DFT results

Q: What does r2SCAN give for Y3Ga2Sn2 (C2/m)?
A: The conventional cell volume (Z = 2) is 346.9 Å³ and the volume per atom is 24.78 Å³.

Task: estimate the GAM result for Cu6InSn (P-6m2, hexagonal).
Answer: conventional cell volume (8 atoms) 119.4 Å³

Q: What does PBE give for HfO8TiV2 (P2, monoclinic)?
A: The conventional cell volume is 143.7 Å³ and the number of formula units Z is 1.

Q: What does HSE06 give for SbAs (P63mc)?
A: The conventional cell volume (Z = 2) is 162.5 Å³ and the volume per atom is 40.62 Å³.

Task: estimate the r2SCAN result for BaGePd2 (R-3m, rhombohedral).
Answer: conventional cell volume (hexagonal axes, Z = 3) 282.0 Å³ and volume per atom 23.50 Å³

Q: What does r2SCAN+SOC give for LaGa6AlN8 (P-42m)?
A: The conventional cell volume (Z = 1) is 196.9 Å³.

Q: What does r2SCAN give for Cd3MgS4 (P-43m, cubic)?
A: The conventional cell volume is 196.8 Å³ and the number of formula units Z is 1.

Task: estimate the PET-OMat-S (machine-learned potential) result for L10 FePt (P4/mmm, tetragonal).
Answer: conventional cell volume 27.97 Å³ and number of atoms in the cell 2

Task: estimate the r2SCAN result for C3Co2Y2 (P-4m2, tetragonal).
Answer: conventional cell volume (7 atoms) 96.46 Å³

Task: estimate the r2SCAN result for CGaTi2Zr (P4/mmm, tetragonal).
Answer: conventional cell volume (Z = 1) 78.30 Å³

Q: What does r2SCAN+rVV10 give for PbVO3Cl (P21/c)?
A: The conventional cell volume (Z = 4) is 370.1 Å³ and the volume per atom is 15.42 Å³.

Task: estimate the PBEsol result for MoSi2-type PdTi2.
Answer: conventional cell volume 93.08 Å³ and number of atoms in the cell 6